DFT results

crystal & space group & case & theory & remark & result \\
\hline
Co$_3$O$_2$F$_4$ & P2$_1$/c & T = 600 K & r2SCAN+U & - & median mean free path (MFP) of heat-conducting phonons 7.3 nm; median group velocity v$_g$ of the heat carriers 3.1 km/s; τ$_{median}$ of heat-conducting phonons 2.2 ps \\
Ca$_4$SiS$_2$ & Cmcm & - & DFT-r2SCAN & - & mean atomic volume 26 Å3/atom \\
Sr2GaTaO6 & I4/m & Ga on Sr's site & r2SCAN with HSE06 band edges & - & photoluminescence linewidth at 300 K for recombination of a conduction-band electron with the defect in charge state 0 0.81 eV \\
Ba3LaO4 & I4/mmm & - & DFT-r2SCAN & - & L* (CIELAB colour) 22; redness (a*) -6; b* value -7; colour coordinate C* (CIELAB) 10 \\
MgRhCuGa & F-43m & on the lattice of MgRhPdGa & DFT-HSE06 & - & calculated electronic band gap 0.0 eV \\
AgGaO2 & Pna21 & - & DFT-r2SCAN & - & single-axis rms displacement u$_{rms}$ (Ag, 0 K) 0.052 Å; single-axis rms displacement u$_{rms}$ (Ga, 0 K) 0.040 Å; single-axis rms displacement u$_{rms}$ (O, 0 K) 0.060 Å \\
Sc$_2$CF$_2$ & P$\bar{3}$m1 & Sc$_{\mathrm{i}}$ center & r2SCAN+rVV10 with HSE06 band edges & further charges may be stable & unpaired-spin count for q = +3 0.00; unpaired-spin count for q = +2 1; unpaired-spin count for q = +1 2 \\
AlRh$_4$Fe$_3$ & Pmmm & - & DFT-r2SCAN & - & product of resistivity and electron mean free path along the least favourable axis 27.8 ×10⁻¹⁶ Ω m²; transport spin polarization 49 % \\